Calculated properties

With DFT-r2SCAN, we obtain for Sc6ZrIn in P4/mmm a largest spin moment within a sphere of 0.50 μB.
With DFT-r2SCAN, we obtain for Sr5In4Sn in P4/mmm, tetragonal a colour CIELAB (L*) of 79, a colour CIELAB (a*) of 10, a colour CIELAB (b*) of -3 and a colour CIELAB (C*) of 11.
With DFT-r2SCAN, we obtain for Sr3BiVO8 in R3m, rhombohedral a magnetic moment of 0.00 μB per atom.
With DFT-r2SCAN, we obtain for baddeleyite-type NbON in P21/c, monoclinic an energy above hull of 0.0 meV/atom, a cohesive energy of 6.68 eV/atom and a density of 6.35 g/cm³.